Computed values

When SiO2 (space group I-42d) is calculated with r²SCAN, the formation energy is -3.02 eV per atom. Measurements on SiO2 (alpha, P3121) find a formation enthalpy of -910.94 kJ/mol (298 K).